Calculated properties

| formula | space group | functional | C_abs/V of a small sphere in water (400–700 nm) [μm²/μm³] | C_abs/V of a small sphere in water (700–1350 nm) [μm²/μm³] |
|---|---|---|---|---|
| ordered LaGa0.8Al0.2 | P4/mmm | r²SCAN | 15 | 3.2 |
| BaAu | Cmcm | r²SCAN | 33 | 10 |